Simulation summary

DFT-PBE predicts that InScRbCsF₆ (F4̄3m) has a unit cell volume (Z = 4) of 827.9 Å³ and a volume per atom of 20.70 Å³. DFT-HSE06 gives the yttrium magnesium nitride Y₃Mg₃N₅ (P6₃/mmc) a unit cell volume (Z = 2) of 299.0 Å³. r2SCAN+rVV10 gives Hg₂MoP₂S₂ (P3m1) a unit cell volume of 147.1 Å³ and a number of formula units Z of 1. r2SCAN+SOC predicts that the ruthenium palladium arsenide RuPdAs (F4̄3m) has a unit cell volume (12 atoms) of 189.8 Å³. DFT-PBEsol gives SnZnCu₂S₂Te₂ (Fmm2) a unit cell volume of 751.6 Å³ and a number of formula units Z of 4. r2SCAN+D3(BJ)+SOC gives the Ti-Zr compound Ti₄Zr (I4/m) a unit cell volume of 180.6 Å³ and a number of formula units Z of 2. MS-B86bl gives the Hf-Nb-Pt compound Hf₂Nb₃Pt (R3̄m) a unit cell volume (hexagonal axes) of 338.7 Å³ and a number of atoms in the cell of 18. PET-OMAD-S (machine-learned potential) predicts that Si₄Sn₃Ge (P4̄3m) has a unit cell volume of 203.2 Å³, a number of formula units Z of 1 and a volume per atom of 25.41 Å³. r2SCAN+D4 gives the barium magnesium oxide BaMgO₂ (P4/nmm) a unit cell volume of 119.9 Å³ and a number of atoms in the cell of 8. DFT-r2SCAN gives Ga4SiC4 (P63mc) a unit cell volume of 214.5 Å³, a number of formula units Z of 2 and a volume per atom of 11.92 Å³. r2SCAN+U gives V2SiO4 (Fddd) a unit cell volume (56 atoms) of 608.7 Å³. DFT-r2SCAN gives the bismuth copper oxide BiCu₆O₈ (Fm3̄m) a unit cell volume of 805.2 Å³, a number of atoms in the cell of 60 and a volume per atom of 13.42 Å³. DFT-PBEsol predicts that MgNi2AsP (Fmm2) has a unit cell volume (Z = 4) of 282.4 Å³. DFT-r2SCAN gives the Mg-Sc-Au-Zn compound Mg₂Sc₂Au₃Zn (P4̄m2) a unit cell volume of 145.2 Å³ and a number of atoms in the cell of 8. DFT-r2SCAN gives molybdenum diphosphide (Cmc2₁) a unit cell volume (12 atoms) of 177.1 Å³. DFT-PBE gives the indium gallium aluminum antimonide InGa₄AlSb₆ (Cm) a unit cell volume (Z = 2) of 746.5 Å³.